DFT-r2SCAN run on HoCuGe (P63mc) finished: electronic DOS at the Fermi energy = 0.13 per eV per atom
DFT-r2SCAN run on Y8CTe4S3 (R-3m) finished: electronic DOS at the Fermi energy = 0.34 per eV per atom
DFT-r2SCAN run on Sc4Mg5Hf (P4/mmm) finished: electronic DOS at the Fermi energy = 0.91 per eV per atom
DFT-r2SCAN run on VRuAg2 (P4/nmm) finished: electronic DOS at the Fermi energy = 0.50 per eV per atom